Simulation summary

GGA-PBEsol run on cubic RbMnF3 finished: unit cell volume = 74.43 Å³, number of formula units Z = 1
EAM (force field) run on B2 AuMg finished: cell volume = 38.17 Å³, number of formula units Z = 1
rigid-ion Morse (force field) run on anatase-type ZrO2 (I41/amd) finished: unit-cell volume = 171.0 Å³, number of atoms in the cell = 12
GGA-PBE run on chalcopyrite CuAlTe2 finished: volume of the conventional unit cell (16 atoms) = 448.5 Å³, volume per atom = 28.03 Å³
MACE-MPA-0 (machine-learned potential) run on HfCuGa (P-62m) finished: cell volume V = 145.1 Å³, number of atoms in the cell = 9
r2SCAN+rVV10 run on YAcS3 (Pnma) finished: unit cell volume = 524.2 Å³, number of atoms in the cell = 20, volume per atom = 26.21 Å³
MACE-MPA-0 (machine-learned potential) run on BaSrMg4 (F-43m) finished: volume of the unit cell = 786.6 Å³, number of formula units Z = 4, volume per atom = 32.78 Å³
GGA-PBE run on wurtzite InP finished: conventional cell volume (Z = 2) = 105.7 Å³